According to r²SCAN, NiAuTe (space group C2/m, no. 12) has a cell volume of 1335 Å³ and a number of atoms in the cell of 72. At the optB88-vdW level, HfAsBi (space group P4/nmm, no. 129) shows a cell volume of 149.7 Å³ and a number of atoms in the cell of 6. According to r²SCAN, YScV2O8 (space group I-4m2, no. 119) has a cell volume (Z = 2) of 301.9 Å³. At the HISS level, NbW2MoSi8 (space group Cmmm, no. 65) shows a cell volume (Z = 2) of 322.0 Å³ and a volume per atom of 13.42 Å³. According to revPBE+D3(BJ), Ge2SiC (space group P-4m2) has a cell volume (4 atoms) of 64.73 Å³ and a volume per atom of 16.18 Å³. At the rev-vdW-DF2 level, MgIn8 (space group I4/mmm, no. 139) shows a cell volume (Z = 2) of 468.0 Å³ and a volume per atom of 26.00 Å³. According to PET-OMat-S (machine-learned potential), ordered GaP0.5As0.25Sb0.25 (space group Cm, no. 8) has a cell volume of 379.0 Å³ and a number of atoms in the cell of 16. At the HSEsol level, Li2CdSnS4 (space group I-4, no. 82) shows a cell volume (16 atoms) of 355.8 Å³.